{"compound": "Tl₂HgS₄", "space_group": "I-4, tetragonal", "system": "wavelength: 940, thickness: 800, diameter: 10, bias: 2.8, gap: HSE06, bands: hse06, shift: -0.25", "method": "HSE06, with r²SCAN's spin-orbit correction and a shift set by hand", "remark": "with an input set by hand", "computed absorber energy bandgap (Eg) in the photodiode [eV]": 0.88}
{"compound": "ordered Cd₀.₈Zn₀.₂S", "space_group": "R3m, rhombohedral", "method": "HSE06, with r²SCAN's spin-orbit correction", "computed absorber energy bandgap (Eg) in the photodiode [eV]": 2.26}
{"compound": "Ca₂Sb₂S₅", "space_group": "P2₁/c, monoclinic", "method": "HSE06, with r²SCAN's spin-orbit correction", "computed absorber energy bandgap (Eg) in the photodiode [eV]": 2.08}